SrAcZn2 [Fm-3m] by r2SCAN -> formation energy relative to the convex hull 11 meV/atom, cohesive energy E_c 2.30 eV atom⁻¹, density of states at the Fermi level 0.56 per eV per atom, γ_band 5.28 mJ/(mol K²), mass per unit volume 6.28 g/cm3, ΔH_f (incl. SOC) -0.236 eV atom⁻¹
Sr2ZnIn [Fm-3m] by r2SCAN -> formation energy relative to the convex hull 40 meV/atom, cohesive energy E_c 2.22 eV atom⁻¹, density of states at the Fermi level 0.75 per eV per atom, γ_band 7.04 mJ/(mol K²), mass per unit volume 4.66 g/cm3